LuAgSe2 (R3m) was studied in r²SCAN, where its unit cell volume (hexagonal axes) equals 1268 Å³ and its number of atoms in the cell equals 48.
Within PET-OMat-S (machine-learned potential), TaAl5 (#167) is found to have a unit cell volume (hexagonal axes) of 590.0 Å³ and a number of atoms in the cell of 36.